Simulation summary

the Lu-Au-Al compound LuAuAl [P-62m] was studied in DFT-r2SCAN (remark: metallic, and in good metals electrons carry most of the heat), where its K/G equals 2.27, its speed of sound (longitudinal) equals 3.97 km/s, its transverse elastic wave velocity v<sub>t</sub> equals 2.09 km/s, its average speed of sound equals 2.34 km/s, its T<sub>Debye</sub> equals 257 K and its κ<sub>min</sub> equals 0.62 W/(m K).